Simulation summary

formula, symmetry, theory, remark, total magnetic moment [μB per formula unit]
Cd1 Ti2, P6_3/mmc, OFR2, another spin order may be lower, 2.05